DFT results

According to GGA-PBEsol, gamma-MoC [P-6m2] (at 10 GPa) has an elastic constant C13 of 210.4 GPa, an elastic constant C33 of 966.9 GPa, an elastic constant C44 of 297.8 GPa, a Poisson's ratio (Hill average) of 0.230, a longitudinal speed of sound in a polycrystal of 9.283 km/s and a transverse speed of sound in a polycrystal of 5.496 km/s. Experimentally, MoC (hexagonal) at ambient pressure has a Poisson's ratio of 0.204.
According to GGA-PBEsol, alpha-Zr [P63/mmc] has a lowest optical phonon at the zone centre (negative if imaginary) of 67.77 cm⁻¹, a resistivity from phonons at 300 K (in the basal plane) of 53.67 μΩ cm, a resistivity from phonons at 300 K (along c) of 43.98 μΩ cm, an electron-phonon coupling constant λ of 0.726 and an electrons' mean free path at 300 K of 3.076 nm. Experimentally, it has a resistivity of 41 μΩ cm (α, hcp, 298 K) and an electron–phonon coupling constant of 0.41 (empirical value).
At the r²SCAN level, Sc2YN3 [P-3m1, #164] (remark: doubtful) shows a static permittivity of 60.4.
According to r²SCAN, η-Ti3N2 has a net moment of 0.00 μB/atom.
At the r²SCAN level, Cd8Rb6O11 [P21/c, #14] shows a volume of 18.9 Å³/atom.
At the r²SCAN level, MnScP [Pnma, #62] shows an energy of formation of -1.10 eV/atom.
At the r²SCAN level, CuTi2Sb3 [P-4m2, #115] (remark: the magnetic order is undecided) shows a net moment of 0.08 μB/atom.
At the BLYP level, A15 IrV3 [Pm-3n, #223] shows a density of states within about 0.2 eV of the Fermi level of 0.709 states/eV per atom.
According to r2SCAN+rVV10, tin(II) phosphite (SnHPO3) [Cc, #9] has a density of 3.94 g/cm³, an energy above competing phases of 5 meV/atom and a cohesive energy of 4.65 eV/atom.
At the GGA-PBEsol level, gallium nitride (GaN) (P = 8 GPa) shows a lattice constant a of 3.140 Å, a lattice constant c of 5.117 Å, a density of 6.363 g/cm³, a mean distance to the nearest neighbour of 1.920 Å, a shortest distance from Ga to its first shell of neighbours of 1.920 Å and a longest distance from Ga to its first shell of neighbours of 1.926 Å. Experiment gives GaN (wurtzite, P63mc) at ambient pressure a density of 6.095 g/cm³ (300 K). Experiment gives GaN (α, P63mc) at ambient pressure a = 3.189, c = 5.184 Å.
According to HSE06+D3, KNO [C2/m, #12] has a calculated least direct gap of 3.99 eV, a density of 2.49 g/cm³ and an energy above competing phases of 22 meV/atom.
According to r2SCAN+rVV10, Mn2TlAsTe [Ama2] has a density of 6.39 g/cm³, a cohesive energy of 3.10 eV/atom and a states at Fermi level of 0.334 per eV per atom.
At the r2SCAN+rVV10 level, KH [Fm-3m] shows a mean electron mass of 0.52 m_e.
According to r²SCAN, Al2Mo3TiC2 [P3m1, #156] has an elastic constant C33 of 329.2 GPa, an elastic constant C44 of 148.1 GPa, a Poisson's ratio (Hill average) of 0.226, a longitudinal speed of sound in a polycrystal of 7.462 km/s, a transverse speed of sound in a polycrystal of 4.440 km/s and an elastic Debye temperature of 617.9 K.
At the r²SCAN level, KPdSe [P63/mmc] shows a volume of 25.8 Å³/atom.
At the LDA level, Mg3Sb2 [P-3m1] (at 1 GPa) shows a lowest optical phonon at the zone centre (negative if imaginary) of 77.22 cm⁻¹.
According to r²SCAN, ordered K0.5Na0.5N3 [P4/nbm, #125] has an energy of formation of -0.14 eV/atom.
At the r²SCAN level, Al12TiMg16 [I-43m, #217] shows an energy of formation of -0.03 eV/atom.
According to LDA, the (11-20) facet of nickel monoaluminide (NiAl) [R-3m, #166] (5.4 Å thick film) has a density of states within about 0.2 eV of the Fermi level of 0.566 states/eV per atom.
At the r2SCAN+rVV10 level, BiCo2Th2 [Pmmn, #59] shows a net moment of 0.00 μB/atom.
At the HSE level, magnesium sulfate (MgSO4) [P-43m, #215] shows a net moment of 0.00 μB/atom.
According to GGA-PBEsol, zinc-blende InP [F-43m] (-1.5% uniaxial strain along [001]) has a density of 4.799 g/cm³, a mean distance to the nearest neighbour of 2.540 Å, a shortest distance from In to its first shell of neighbours of 2.540 Å, a longest distance from In to its first shell of neighbours of 2.540 Å and a mean transverse strain of 0.545 %. Measurements on unstrained InP (cubic, F-43m) find a density of 4.81 g/cm³ (300 K).
According to r2SCAN+rVV10 fit to orders, mean field, Mn4As2Te [R-3m] (transition: Néel) has a mean-field Néel temperature by the fit to orders of 812 K.
At the vdW-DF2 level, K2CdCl4 [I4/mmm] shows a lowest optical phonon at the zone centre (negative if imaginary) of -35.83 cm⁻¹.